DFT results

When the (10-11) face of Al₂CaGe₂O₈ [P-3] (terminated by O over Al) is calculated with DFT-r2SCAN, the surface energy is 0.95 J/m2.